First-principles data

La3YTa2Nb2O16 (C2) was studied in MACE-MPA-0 (machine-learned potential), where its unit cell volume (Z = 2) equals 663.1 Å³.

hexagonal WSi2 (P6222) was studied in PET-MAD-S 1.6+D3(BJ) (machine-learned potential), where its unit cell volume equals 117.5 Å³, its number of formula units Z equals 3 and its volume per atom equals 13.05 Å³.

Within HSE06, YRhNiIn (Imm2, #44) (remark: doubtful: it relaxed to a cell whose proportions differ from the given one's by over 8%) is found to have a unit cell volume (8 atoms) of 140.3 Å³.

LaAuGe (P6_3mc, #186) was studied in r2SCAN+rVV10, where its unit cell volume (6 atoms) equals 141.4 Å³ and its volume per atom equals 23.57 Å³.

FeSi (Pm-3m, #221) was studied in HSE06, where its unit cell volume equals 19.89 Å³ and its number of formula units Z equals 1.

TaVCo2Sb2 (P-4m2, #115) was studied in optB86b-vdW, where its unit cell volume (Z = 1) equals 102.1 Å³.

Within r2SCAN, tetragonal SiS2 (I-42d) is found to have a unit cell volume (12 atoms) of 268.1 Å³.

c-Si was studied in LDA, where its unit cell volume (8 atoms) equals 158.0 Å³ and its volume per atom equals 19.75 Å³.

CaMgAsI (P-3m1, #164) was studied in r2SCAN+rVV10, where its unit cell volume equals 233.3 Å³, its number of atoms in the cell equals 8 and its volume per atom equals 29.16 Å³.

PrY7Pd40Sn8 (I4/mmm) was studied in r2SCAN, where its unit cell volume equals 2024 Å³ and its number of formula units Z equals 2.

CuPVO4 (P2_1/c, #14) was studied in PBE+U, where its unit cell volume (Z = 4) equals 349.2 Å³.

Within MACE-MPA-0 (machine-learned potential), ScMnPb (P63/mmc) is found to have a unit cell volume of 124.9 Å³, a number of formula units Z of 2 and a volume per atom of 20.81 Å³.